Calculated properties

Compound; Space group; Functional; Remark; Energy given off on taking up solid Cu [eV per Cu atom]
ZnTi4N2; R-3m; r2SCAN; the crystal is unstable; 0.13
AlTa6C6O2; P-4m2; r2SCAN; the crystal is unstable; 0.00